ensemble Monte Carlo (on r2SCAN's valleys corrected by HSE06) run on AgInGeSe₄ (I-4), bands: hse06, direction: fastest, kelvin: 300, field: 100, length: 50 finished: electron v_d,max = 1.39 10⁷ cm/s, electric field to reach 90% of the maximum electron drift velocity = 16 kV/cm, electric field at peak electron drift velocity = 21 kV/cm, electron drift velocity reduction from E_peak to 2E_peak = 34 %, electron v_d (100 kV/cm) = 0.50 10⁷ cm/s, mean electron energy ⟨E⟩ (F = 100 kV/cm) = 0.666 eV
ensemble Monte Carlo (on r2SCAN's valleys corrected by HSE06, with an input set by hand) run on PbSn₃O₈ (P2/m), bands: hse06, direction: fastest, kelvin: 300, field: 300, length: 50, deformation: 0.9 (remark: with an input chosen by hand) finished: electron v_d,max = 2.86 10⁷ cm/s, electric field to reach 90% of the maximum electron drift velocity = 180 kV/cm, electron v_d (300 kV/cm) = 2.79 10⁷ cm/s, mean electron energy ⟨E⟩ (F = 300 kV/cm) = 0.843 eV, average electron velocity over the first 50 nm at 300 kV/cm = 3.18 10⁷ cm/s, electron mobility parallel to the electric field (Monte Carlo) = 440 cm2/V·s
ensemble Monte Carlo (on r2SCAN's valleys corrected by HSE06, with an input set by hand) run on KLi₂As (Pmmn), bands: hse06, direction: fastest, kelvin: 300, field: 100, length: 50, screening: 0.128 (remark: with an input chosen by hand) finished: electron v_d,max = 1.27 10⁷ cm/s, electric field to reach 90% of the maximum electron drift velocity = 96 kV/cm, electric field at peak electron drift velocity = 130 kV/cm, electron drift velocity reduction from E_peak to 2E_peak = 32 %, electron v_d (100 kV/cm) = 1.18 10⁷ cm/s, mean electron energy ⟨E⟩ (F = 100 kV/cm) = 0.160 eV